First-principles data

At the r²SCAN level, TlRuO4 (P2/c) shows a cell volume (Z = 2) of 149.2 Å³.
According to revTPSS, Y4Ni3Ge (Pmm2) has a volume of the conventional unit cell (8 atoms) of 163.9 Å³.
According to r²SCAN, Os3As2P4 (Pnnm) has a volume of the unit cell (Z = 2) of 279.5 Å³.
At the mBEEF level, Pt2Pd3Si4 (P3m1) shows a unit-cell volume of 141.3 Å³, a number of formula units Z of 1 and a volume per atom of 15.70 Å³.
At the SevenNet-l3i5 (machine-learned potential) level, Ba4Zn3AgPb4 (Imm2) shows a cell volume V (Z = 2) of 823.6 Å³.
According to GGA-PBEsol, BaPdBi2O6 (R3) has a conventional cell volume (hexagonal axes, 30 atoms) of 482.7 Å³.
At the SevenNet-l3i5 (machine-learned potential) level, CsLiCdO2 (P-1) shows a conventional cell volume (10 atoms) of 184.4 Å³.
At the SCAN+rVV10 level, TaNi6Zn (P-6m2) shows a unit cell volume of 90.32 Å³ and a number of formula units Z of 1.
According to PBE+D3(BJ), GaB3N2P2 (P3m1) has a conventional cell volume (Z = 1) of 93.39 Å³.
According to GGA-PBE, Cd3SSe2 (I-4m2) has a volume of the unit cell (Z = 2) of 344.9 Å³.
According to r²SCAN, ZnAlBiS (R3m) has a unit cell volume (hexagonal axes) of 310.5 Å³ and a number of atoms in the cell of 12.
According to r²SCAN, NbCoPt6 (C2/m) has a cell volume V (16 atoms) of 241.9 Å³ and a volume per atom of 15.12 Å³.
At the GFN1-xTB (tight binding) level, SnGe3 (P6_3mc) shows a unit cell volume of 209.2 Å³ and a number of formula units Z of 2.
According to PET-MAD-S 1.6 (machine-learned potential), Hf3Ti4N7 (Immm) has a unit-cell volume (Z = 2) of 294.7 Å³ and a volume per atom of 10.53 Å³.
According to GGA-PBEsol, Mo3Mn2C (R3) has a cell volume V (hexagonal axes) of 897.1 Å³ and a number of atoms in the cell of 72.
According to PET-OMAD-S+D3(BJ) (machine-learned potential), Al2Se3 (Pna2_1) has a unit cell volume (Z = 8) of 825.7 Å³ and a volume per atom of 20.64 Å³.